DFT (r2SCAN) gives Ta$_3$NpK$_4$O$_{12}$ (space group Im$\bar{3}$m) a cell volume V of 537.2 Å³ and a number of atoms in the cell of 40.

LDA+SOC gives In$_2$AuAsTe$_2$ (space group I$\bar{4}$m2) a cell volume V of 362.1 Å³ and a number of atoms in the cell of 12.

DFT (r2SCAN) predicts that Cu9Al16 (space group Fm-3m) has a unit cell volume (100 atoms) of 1524 Å³ and a volume per atom of 15.24 Å³.

DFT-PBE predicts that ScF3 (space group Pm-3m) has a conventional cell volume (Z = 1) of 67.00 Å³ and a volume per atom of 16.75 Å³.

AM05 gives MoVSb$_4$ (space group Cm) a conventional cell volume of 251.2 Å³, a number of atoms in the cell of 12 and a volume per atom of 20.94 Å³.

optB88-vdW predicts that W$_2$HfCN$_2$ (space group P3m1) has a unit cell volume of 64.83 Å³ and a number of atoms in the cell of 6.

DFT (LDA) gives Bi$_2$O$_3$ (space group P4$_2$/mcm) a unit cell volume of 165.3 Å³, a number of atoms in the cell of 10 and a volume per atom of 16.53 Å³.

PET-MAD-S 1.6+D3(BJ) (machine-learned potential) predicts that Zn$_2$MgSrF$_8$ (space group Cmmm) has a volume of the unit cell (Z = 2) of 309.9 Å³.

r²SCAN+D3(BJ)-ATM predicts that Rh4As4SO3 (space group Cm) has a volume of the unit cell (Z = 2) of 347.0 Å³.

PET-MAD-S 1.6 (machine-learned potential) gives AlTa$_5$ (space group Cmmm) a unit cell volume of 210.9 Å³ and a number of formula units Z of 2.

DFT (r2SCAN) predicts that ordered Hf$_{0.5}$Ti$_{0.5}$TaSi$_4$ (space group P2) has a unit cell volume (12 atoms) of 176.4 Å³.

r²SCAN+U+rVV10 gives TiLiCl$_3$ (space group R3c) a cell volume (hexagonal axes) of 609.3 Å³, a number of formula units Z of 6 and a volume per atom of 20.31 Å³.